DFT results

formula & space group & method & size of the spin polarisation at Fermi level [%] \\
\hline
monoclinic MoTiCoS$_{6}$ & Pm & r²SCAN+rVV10 & 55 \\